DFT results

crystal, functional, remark, theoretical bandgap energy with band tails included [eV]
a-Sr0.41Si0.38Al0.21O1.485, HSE06, a learned potential made the glass, 5.184
amorphous Si54Y37Ti9 oxynitride with 17% N, HSE06, a learned potential made the glass, 3.764
"amorphous strontium silicon tantalum oxynitride (Si/(Sr+Si+Ta) = 0.36, Ta/(Sr+Si+Ta) = 0.12, N/(N+O) = 0.15)", HSE06, a learned potential made the glass, 4.279
a-Si0.7Y0.24Ta0.06O1.91, HSE06, a learned potential made the glass, 5.697
a-La0.5Si0.5O1.75, r2SCAN, a learned potential made the glass, 4.453
"amorphous silicon aluminum oxynitride (Al/(Si+Al) = 0.41, N/(N+O) = 0.39)", HSE06, a learned potential made the glass, 4.212
a-Si0.71Sc0.2La0.09O1.855, HSE06, a learned potential made the glass, 5.834
"amorphous silicon tantalum yttrium oxynitride (Ta/(Si+Ta+Y) = 0.38, Y/(Si+Ta+Y) = 0.15, N/(N+O) = 0.4)", HSE06, a learned potential made the glass, 3.41
amorphous Si90Sr10 oxynitride with 17% N, HSE06, a learned potential made the glass, 4.597